Computed values

Ba2CaB6O12 (R-3c, No. 167), p-type carriers by HSE06 + spin-orbit coupling → Seebeck coefficient at 600 K (doping 1e+18 per cm³) 760 μV/K, Seebeck coefficient at 600 K (doping 1e+19 per cm³) 561 μV/K, Seebeck coefficient at 600 K (doping 1e+20 per cm³) 362 μV/K, Seebeck coefficient at 600 K (doping 1e+21 per cm³) 160 μV/K
Ti5Nb2Mo4 (P-1, No. 2) by r²SCAN → interband ε2 (3 eV) 17, interband ε2 (5 eV) 13
Mg3RuIr2Sn3 (P-62m, No. 189), 99Ru Mössbauer parameters by r²SCAN → isomer shift against Ru metal (Ru) -0.53 mm/s, quadrupole coupling (Ru) 0.74 mm/s, field gradient Vzz (Ru) 9.59 ×10²¹ V/m², field gradient's asymmetry (Ru) 0.00
Ni2P5O16 (P2/c, No. 13) by r²SCAN+U → elastic constant (C44) 30.2 GPa, elastic constant (C35) -15.4 GPa
Cs4PdP2Se8 (P21/c, No. 14) by r²SCAN+rVV10 → volume 33.2 Å³ per atom
CsLaMgTe3 (Cmcm), (010) surface by r²SCAN+rVV10 → surface semilocal ionisation energy 3.60 eV, surface semilocal electron affinity 1.41 eV
Sc4BiSb2Te (P2/m, No. 10), 121Sb Mössbauer parameters by r²SCAN+rVV10 → mean isomer shift against InSb 1.49 mm/s
Rb3Sr2UO6 (C2/m) by r²SCAN+U → energy above hull 0.0 meV/atom, density 5.65 g/cm³
Ca5Ge2P (Pbam, No. 55) by r²SCAN → colour CIELAB (L*) 71, colour CIELAB (a*) -2, colour CIELAB (b*) -1, colour CIELAB (C*) 2
Th14Hf7TiO44 (110) surface (P1, No. 1) by r²SCAN → surface energy 1.34 J/m²
CsCm2Ti2NbO10 (Cm, No. 8) by r²SCAN → energy above hull 47 meV/atom, cohesive energy 6.50 eV/atom, density 7.10 g/cm³, net moment 0.00 μB per formula unit, formation energy with spin-orbit coupling -3.210 eV/atom
CuMnOSe (P4/nmm, No. 129) by r²SCAN+rVV10 → volume 17.0 Å³ per atom